DFT results

RbGeBr₃ [#33] by r2SCAN → magnetization M 0.0 Bohr magnetons per atom
HfPd2In [Fm-3m] by PET-OMAD-S (machine-learned potential) → bulk elastic modulus 151 GPa
YZnGa [P63/mmc] by r2SCAN → ρ 6.17 g/cm3, signed distance to the hull of all other phases (positive above) 22 meV atom⁻¹, DOS(EF) 0.356 per eV per atom
LaCo₂AsN [#63], double counting: fixed, kelvin: 600 by PBEsol+DMFT at 600 K with a fixed double counting → magnetic-ion contribution to the states at the poorer edge of the DMFT gap (0 if there is no gap or a wide band sets it) 0.0 %
PrFeCo₃Si₄ [#139] by r2SCAN (remark: 4f moments left out) → magnetization M 0.1 Bohr magnetons per atom
FeCrS₃ [#12] by r2SCAN → ρ 3.65 g/cm3, signed distance to the hull of all other phases (positive above) 72 meV atom⁻¹, energy of cohesion 4.14 eV atom⁻¹
NiMnF₆ [#148] by r2SCAN+U → atomic volume 11 A^3/atom
Sr₂CoIrO₆ [#87] by r2SCAN → ρ 7.21 g/cm3, signed distance to the hull of all other phases (positive above) 7 meV atom⁻¹, energy of cohesion 5.21 eV atom⁻¹, DOS(EF) 0.31 per eV per atom
PbIF [#129] by HSE06+D3 → calculated min. direct gap 2.48 eV, ρ 7.73 g/cm3, signed distance to the hull of all other phases (positive above) -18 meV atom⁻¹
PtNi₃Ge₂Si₂ [#6], +0.5% [010] uniaxial strain by PBEsol → first-shell Ge bond distance (max.) 2.894 angstrom, average strain perpendicular to the loading direction -0.199 %
MnV₂O₅ [#2] by PBE+U → atomic volume 13 A^3/atom
WMoCSi [P3m1] by PBEsol → electron-phonon resistivity at 300 K 20 micro-ohm cm